Calculated properties

Formula	Symmetry	Theory	Conventional cell volume [Å³]	Number of atoms in the cell
TaTiS2Se2	No. 187	PBE+D3(BJ)	119.3	6